Calculated properties

Interstitial H in W2NCl9 (P21/c) was studied in r2SCAN+rVV10, against HSE06's band edges, where its defect's deepest level, from the nearer band edge equals 1.01 eV, its defect's donor level, below the conduction-band bottom equals 1.01 eV and its formation energy of interstitial H⁺ at the valence-band top equals -1.26 eV.
ZnSiAsP (I212121) was studied in hybrid DFT (HSE06), where its volume equals 20.3 Å³/atom.
RbBiMnCl<sub>6</sub> (P-31c, trigonal) was studied in r2SCAN+U+rVV10, where its mean electron mass equals 1.60 m_e.
An O interstitial in calcium ferrite-type SrSc<sub>2</sub>O<sub>4</sub> was studied in r2SCAN with HSE06 band edges (remark: further charges may be stable), where its zero phonon line (hole capture at charge -2) equals 2.74 eV, its relaxation energy (hole capture at charge -2) equals 1.44 eV, its mean phonon energy (hole capture at charge -2) equals 47 meV, its lower bound on the Huang Rhys factor (hole capture at charge -2) equals 30.4, its classical barrier to nonradiative capture (hole capture at charge -2) equals 0.29 eV and its emission peak if radiative (hole capture at charge -2) equals 1.30 eV.
AgBaHfTaO<sub>6</sub> (R3, rhombohedral) (temperature: 300) was studied in Boltzmann equation in PET-MAD, on a structure that the potential relaxed and DFT didn't, where its mean lattice thermal conductivity at 300 K by the Boltzmann equation in a learned potential equals 2.77 W/(m K), its lattice thermal conductivity in its best direction at 300 K by the Boltzmann equation in a learned potential equals 2.79 W/(m K), its lattice thermal conductivity in its worst direction at 300 K by the Boltzmann equation in a learned potential equals 2.72 W/(m K), its ratio of the best direction's lattice thermal conductivity to the worst's at 300 K by the Boltzmann equation in a learned potential equals 1.02, its mean lattice thermal conductivity with one isotope of each element at 300 K by the Boltzmann equation in a learned potential equals 2.77 W/(m K) and its mean width of the phonons, as a share of their frequency, at 300 K by the Boltzmann equation in a learned potential equals 5.23 %.
Within DFT (r2SCAN), Y5Co2Cu (I4/mcm) is found to have an electrons per atom (filled shells, Y 4d) of 2.1, a band centre from the Fermi level (filled shells, Y 4d) of -1.60 eV, an electrons per atom (filled shells, Co 3d) of 7.9, a band centre from the Fermi level (filled shells, Co 3d) of -1.94 eV, an electrons per atom (filled shells, Cu 3d) of 9.7 and a band centre from the Fermi level (filled shells, Cu 3d) of -3.08 eV.
amorphous 64Al<sub>2</sub>O<sub>3</sub>-25P<sub>2</sub>O<sub>5</sub>-11B<sub>2</sub>O<sub>3</sub> (mol%) was studied in r2SCAN+rVV10 (remark: a learned potential made the glass; this method failed its lab check; its conductivities tend to be low), where its Allen-Feldman thermal conductivity at 300 K equals 1.00 W/(m K) and its thermal diffusivity at 300 K equals 0.465 mm²/s.
Within r2SCAN+rVV10, K<sub>2</sub>NpGeTe<sub>4</sub> (P2/m, monoclinic) is found to have an electron density of states mass of 15 m_e, an effective density of conduction states at 300 K of 1.4e+21 per cm³, a distance to the next conduction band of its spin of 0.00 eV, a hole mass of 1.1 m_e, a hole density of states mass of 2.2 m_e and an effective density of valence states at 300 K of 8.3e+19 per cm³.